[HSE06 with spin–orbit coupling] β-InSe (space group P63/mmc), electrons: thermoelectric power (TEP) at room temperature with doping of 1e+18 per cubic centimetre = -234 μV/K, thermoelectric power (TEP) at room temperature with doping of 1e+19 per cubic centimetre = -82 μV/K
[r2SCAN+rVV10 with HSE06 band edges] cubic CdS(110)/Mg₃Sb₂(01-11) junction, coincidence cell 3: VBO (CdS − Mg₃Sb₂) = -1.42 eV, CBO (CdS − Mg₃Sb₂) = 0.170 eV
[r2SCAN+U shifted to the HSE06 gap] FeVO₄·H₂O (space group No. 2): n (λ = 589 nm, E at 27° to b) = 2.08, 589 nm refractive index for polarization 35° off the c-axis = 2.13, 589 nm refractive index for polarization 59° off the c-axis = 2.16
[the study of a defect (r2SCAN+rVV10, against HSE06's band edges)] Ag₂HgSiTe₄ (space group No. 121), Pt_Ag center: E_form (mid-gap Fermi level, growth conditions favoring the defect) = 2.12 eV
[r2SCAN meta-GGA] sodium plutonium beryllium hydride (NaPuBe₂H₈) (space group No. 147): modulus of the beryllium nuclear quadrupole coupling e²Qq/h = 0.426 MHz, highest NQR transition frequency for Be = 0.213 MHz
[r2SCAN+U, scaled to measurement] Mg4Nb2O9 (space group P-3c1): photoluminescence (PL) emission energy of divalent manganese from r2SCAN with a Hubbard U correction = 1.80 eV
[r2SCAN+U] NiTeO2 (space group P1): electron m* at 10° relative to [1−10] = 2.0 m_0, electron m* at 9° relative to [111] = 7.4 m_0, electron effective mass at 20° from the normal to the ab plane = 16 m_0
[HSE12] Ba2Rh (space group P63mc): c33 = 11.29 GPa, c44 = 2.51 GPa, VRH Poisson's ratio = 0.300, speed of sound (longitudinal, polycrystalline) = 1.978 km/s, polycrystalline shear wave velocity = 1.057 km/s, θD from elastic constants = 99.46 K
[r2SCAN+rVV10] Pd(001) on top of Mg₂SiO₄(100) (remark: this method failed a lab check: a work of adhesion's change between two substrates): work of interfacial separation per unit area = 1.06 J/m2, adhesion energy Wad (capped at twice the metal's surface energy) = 1.06 J/m2, wetting angle θ = 120 degrees
[r2SCAN meta-GGA] Sc3TiAl4 (space group P4/mmm): titanium site moment = 0.74 μB
[r2SCAN meta-GGA] Cu₂PdGeO₅ (space group No. 10) (remark: the magnetic order is undecided): maximum on-site magnetic moment = 0.63 μB, μ0M = 0.00 T, magnitude of the spin polarisation P at the Fermi energy = 10 %, energetic preference for ferromagnetism over the lowest-lying alternative ordering = -22 meV per magnetic atom
[r2SCAN meta-GGA] scandium monoselenide (space group No. 194): L* = 79, a* value = -7, CIE 1976 b* coordinate = 56, C* = 56
[r2SCAN meta-GGA] PbGeSeO₆ (space group No. 149), under uniaxial strain of +1.5% in the [0001] direction, other dimensions fixed: ΔE vs. the undeformed cell = 0.983 meV per atom, uniaxial stress (+ tensile, − compressive) = 2.157 GPa
[r2SCAN meta-GGA] intermetallic RuAuAl₂ (space group No. 123): bulk modulus B0 = 185 GPa
[r2SCAN meta-GGA] hafnium tetrafluoride (space group No. 14), at T = 600 K: phonon frequency at 50% of cumulative κ_lat (grain size 100 nm) = 63 cm-1, phonon frequency at 90% of cumulative κ_lat (grain size 100 nm) = 190 cm-1
[r2SCAN with HSE06 band edges] 3R-silver indium oxide, Cl_O center, reservoirs: phases into which the host would decompose (remark: further charges may be stable): formation energy ΔEf with the Fermi level at the center of the bandgap = 2.15 eV